First-principles data

- LaYGaGe [Amm2, No. 38]: MACE-MPA-0 (machine-learned potential) conventional cell volume (8 atoms) 203.0 Å³
- Na2AgTiF7 [Cm]: PBEsol conventional cell volume (22 atoms) 290.3 Å³, volume per atom 13.20 Å³
- CaMgF4 [P4/mmm]: MACE-MPA-0 (machine-learned potential) conventional cell volume 73.46 Å³, number of atoms in the cell 6
- NbZr2Te3SSe2 [Cm]: optB88-vdW conventional cell volume (Z = 2) 485.4 Å³
- vacancy-ordered double perovskite Rb2PdCl6 [Fm-3m, No. 225]: LDA conventional cell volume (36 atoms) 868.7 Å³, volume per atom 24.13 Å³
- LaSc3 [P-6m2, No. 187]: HSE06 conventional cell volume 112.5 Å³, number of atoms in the cell 4
- Cu2Sb-type MnAlGe [P4/nmm]: r2SCAN conventional cell volume (6 atoms) 89.04 Å³
- DyNi2Si2 [I4/mmm, No. 139]: r2SCAN conventional cell volume (Z = 2) 147.7 Å³